potassium metaaluminate in C2 / vdW-DF3-opt1 / conventional cell volume 295.6 Å³ / number of atoms in the cell 16
C28H26Ge2 in P-1 / HSE06+D3 / conventional cell volume (Z = 1) 603.8 Å³ / volume per atom 10.78 Å³